First-principles data

When CoPd3Zn4 (I4/mmm) (double counting: fixed, bands: r2scan, kelvin: 600) is calculated with r2SCAN+DMFT at 600 K with a fixed double counting, paramagnetic, the E_g (DMFT, paramagnetic) is 0.0 eV, the DMFT mass enhancement is 1.50, the maximum persistent local magnetic moment along one axis in the paramagnetic state (DMFT) is 0.50 Bohr magnetons and the largest unscreened (instantaneous) local moment along one axis within DMFT is 1.33 Bohr magnetons.
When V2Mn3Ge (Cmmm) is calculated with r2SCAN+DMFT at 600 K with a fixed double counting, paramagnetic, the E_g (DMFT, paramagnetic) is 0.0 eV, the largest unscreened (instantaneous) local moment along one axis within DMFT is 2.08 Bohr magnetons and the maximum persistent local magnetic moment along one axis in the paramagnetic state (DMFT) is 0.70 Bohr magnetons.